- PdNiSi2 (space group Pmn21): PET-OMAD-S (machine-learned potential) cell volume 106.2 Å³, number of atoms in the cell 8